DFT results

Calculations on Ag3Sn2Si3P6 [I-43m] (temperature: 900, bands: hse06, carriers: holes, doping: 19) with perturbation theory (r2SCAN) yield an electronic permittivity, as AMSET was given it of 20.5.
With perturbation theory (r2SCAN+U), we obtain for Sr3Ga2P4 [C2/c] an electronic permittivity, as AMSET was given it of 8.2.